TlBiO2 (space group C2/c) / r2SCAN+rVV10 / ΔHf -1.08 eV/atom
LaPt (space group P63/mmc) / r²SCAN / ΔHf -1.22 eV/atom; vs expt.: LaPt (Cmcm): formation enthalpy = -199 kJ/mol, or -1.03 eV/atom (298 K, high temperature calorimetry)
NbNi4Sb (space group F-43m) / GGA-PBE / ΔHf -0.10 eV/atom
Ta3C2 (space group P63/mmc) / r²SCAN / ΔHf -0.68 eV/atom